First-principles data

Calculations on Pt4PdS5 (space group P42/m) (temperature: 300) with Boltzmann equation in r²SCAN yield an orientationally averaged κ_lat at 300 K from r2SCAN of 42.7 W/mK, a 300 K lattice thermal conductivity (LTC) in the lowest-κ direction from r2SCAN Boltzmann transport calculations of 42.37 W/mK, a r2SCAN Boltzmann-transport lattice thermal conductivity anisotropy (highest/lowest direction) at 300 K of 1.01, an average relative linewidth ⟨Γ/ω⟩ at 300 K from the r2SCAN phonon Boltzmann equation of 0.30 % and a coherence fraction κ_C/(κ_P + κ_C) at 300 K from r2SCAN BTE calculations of 1.00 %.